Simulation summary

Ba2MoO4(0 0 1) surface (No. 139), 20.2 Å slab / r2SCAN (remark: doubtful: the cell, or its vacuum, may be too small for this result) / WF 1.1 eV